Computed values

DFT-r2SCAN gives In2GaTe3 (P-3m1) (+2% biaxial strain in the (0001) plane, other dimensions held) an electrical resistivity at 300 K of 55.0 micro-ohm cm.